Calculated properties

Within r2SCAN+rVV10, FrLiPo (space group P4/nmm) is found to have a minimum Li–Po interatomic distance of 2.98 angstrom and a minimum Fr–Li interatomic distance of 3.93 angstrom.

Within r2SCAN, the Ca-In-Sn compound CaIn2Sn6 (space group C2/m) is found to have a DOS at the Fermi level of 0.44 per eV per atom.

The (10-10) surface of Zr5BBi3 (space group P63/mcm) was studied in r2SCAN, where its surface energy σ equals 0.9 J/m2.

Ba2Pd6ZnIn (space group R-3) was studied in r2SCAN (remark: metallic, and in good metals electrons carry most of the heat), where its B/G equals 4.46, its longitudinal acoustic velocity equals 3.52 km s⁻¹, its transverse acoustic velocity equals 1.46 km s⁻¹, its mean sound velocity vm equals 1.66 km s⁻¹, its θD equals 175 K and its amorphous limit of the lattice thermal conductivity equals 0.45 W/mK.

CaAl2O(BO3)2 (space group R-3c) (at 600 K) was studied in r2SCAN, where its intragranular κ_lat along the a axis (grain size 100 nm) equals 2.3 W/mK, its b-axis κph within one 100 nm crystallite equals 2.3 W/mK and its intragrain lattice thermal conductivity along c for a grain size of 100 nm equals 1.9 W/mK.

Mg2ZnSeS2 (space group Cmc21) was studied in r2SCAN (remark: without LO-TO splitting), where its maximum zone-center phonon frequency (no LO-TO splitting) equals 344 cm-1.

the titanium tungsten phosphide TiWP2 (space group P-3m1) was studied in r2SCAN, where its lattice parameter a equals 3.236 angstrom and its c-axis lattice parameter equals 6.497 angstrom.

Within r2SCAN, MgNi6Ge6 (space group P6/mmm) is found to have a minimum Ni–Ge interatomic distance of 2.43 angstrom, a distance between nearest germanium atoms of 2.50 angstrom and a minimum Mg–Ge interatomic distance of 2.65 angstrom.